First-principles data

Formula & Space group & Functional & Result \\
\hline
Nb$_{2}$Mn$_{3}$Co & P6$_{3}$/mmc, No. 194 & r2SCAN meta-GGA & cell volume 168.0 Å³; number of formula units Z 2; volume per atom 14.00 Å³ \\
La$_{4}$P$_{4}$SeS$_{3}$ & Pmn2$_{1}$, No. 31 & r2SCAN meta-GGA & cell volume 569.4 Å³; number of formula units Z 2 \\
NiPd$_{2}$Cu$_{3}$P$_{6}$ & R-3, No. 148 & HSE06 hybrid DFT & volume of the conventional unit cell (hexagonal axes) 524.8 Å³; number of atoms in the cell 36 \\
Al$_{5}$NAs$_{4}$ & Cm, No. 8 & HSE06 hybrid DFT & unit cell volume 393.4 Å³; number of formula units Z 2 \\
Ce$_{2}$Cu$_{2}$O$_{2}$TeS & Imma, No. 74 & GGA-PBEsol & unit cell volume 547.4 Å³; number of atoms in the cell 32 \\
CuPt-ordered InGaAs2 & R3m & r2SCAN meta-GGA & unit cell volume (hexagonal axes) 307.5 Å³; number of formula units Z 3; volume per atom 25.62 Å³ \\
LiAu$_{7}$ & Im-3m, No. 229 & r2SCAN meta-GGA & conventional cell volume (16 atoms) 276.2 Å³ \\
MnCo & P-6m2, No. 187 & MEAM (force field) & cell volume 22.97 Å³; number of formula units Z 1 \\
Na$_{3}$La$_{3}$Sn$_{2}$Se$_{8}$ & R3m, No. 160 & r2SCAN meta-GGA & conventional cell volume (hexagonal axes, Z = 3) 1374 Å³ \\
NbTi$_{3}$Si$_{2}$Ge$_{2}$ & Pmm2, No. 25 & r2SCAN meta-GGA & unit cell volume (Z = 1) 125.8 Å³ \\
BaZn2InSn & P4/nmm & PET-OMAD-S (machine-learned potential) & cell volume 244.6 Å³; number of formula units Z 2 \\
Li2Cu2O3 & Immm & r2SCAN meta-GGA & volume of the conventional unit cell 150.8 Å³; number of atoms in the cell 14 \\
ilmenite-type magnesium metagermanate & R-3, No. 148 & PET-OMat-S+D3(BJ) (machine-learned potential) & cell volume V (hexagonal axes) 296.4 Å³; number of formula units Z 6; volume per atom 9.880 Å³ \\
Sb2Te3 & R-3m & PBE+D3(BJ) & unit cell volume (hexagonal axes, Z = 3) 468.4 Å³ \\
Mo₂ReS₈Ti & #187 & DFT-LDA & cell volume V 203.6 Å³; number of atoms in the cell 12 \\
Ag3AuSn2S4Te2 & P1 & GGA-PBEsol & volume of the unit cell 312.8 Å³; number of formula units Z 1; volume per atom 26.06 Å³ \\
CuCr$_{2}$SnO$_{6}$ & R3, No. 146 & GGA-PBEsol & unit cell volume (hexagonal axes, Z = 3) 308.1 Å³; volume per atom 10.27 Å³ \\
Mo$_{7}$Cu & I4/mmm, No. 139 & GGA-PBEsol & unit-cell volume 239.9 Å³; number of atoms in the cell 16 \\
K$_{3}$Ag$_{2}$AuAs$_{2}$ & P1, No. 1 & PET-OMat-S (machine-learned potential) & cell volume V 463.6 Å³; number of formula units Z 2 \\
TaWO$_{4}$ & P-42$_{1}$m, No. 113 & DFT-LDA & unit cell volume 134.6 Å³; number of atoms in the cell 12; volume per atom 11.22 Å³ \\
Cs$_{2}$Ba$_{3}$(P$_{2}$O$_{7}$)$_{2}$ & P2$_{1}$2$_{1}$2$_{1}$, No. 19 & optB88-vdW & volume of the conventional unit cell 1624 Å³; number of formula units Z 4 \\
CsCd$_{4}$P$_{2}$As & P4/mmm, No. 123 & r2SCAN meta-GGA & unit cell volume (Z = 1) 216.4 Å³ \\
Cs2GeH6 & Fm-3m & GGA-PBEsol & volume of the conventional unit cell (36 atoms) 597.4 Å³ \\
La$_{2}$Mg$_{3}$Ag$_{4}$ & Cmce, No. 64 & r2SCAN meta-GGA & unit-cell volume 842.4 Å³; number of atoms in the cell 36 \\